Task: estimate the DFT (r2SCAN) result for tetragonal V₅Mo₄Ru in P4/mmm.
Answer: L* 82, a* coordinate in CIELAB color space 0.00, CIE b* 1 and chroma in the CIE L*a*b* colour space 1